According to r2SCAN meta-GGA, ZrMnAu2 in P63/mmc, #194 has a magnetic moment per formula unit of 0.00 μB. According to r2SCAN meta-GGA, Mg3HfCu8 in R3m, #160 has a net moment per formula unit of 0.00 μB. At the r2SCAN+rVV10 level, Lu2S3 in R-3c, #167 shows a total spin moment per formula unit of 0.00 μB. At the r2SCANh level, AgAl3S5 in P1, #1 shows a net magnetic moment of 0.00 μB/formula unit.